Bi2FeO6 [P321] by r2SCAN+U, by a search for non-collinear orders → net magnetic moment (non-collinear calculation) 4.49 μB per formula unit